Simulation summary

barium magnesium carbonate (BaMg(CO$_3$)$_2$) (R$\bar{3}$, #148), Li-for-Mg substitution ($\mathrm{Li_{Mg}}$), optimal growth conditions for forming the defect / r²SCAN with HSE06 band edges (remark: further charges may be stable) / formation energy with the Fermi level at midgap: -0.63 eV
ordered W$_{0.5}$Mo$_{0.5}$Se$_2$ (P$\bar{6}$m2, #187), Mo-site vacancy ($\mathrm{V_{Mo}}$), optimal growth conditions for forming the defect / r²SCAN+rVV10 with HSE06 band edges / formation energy with the Fermi level at midgap: 3.29 eV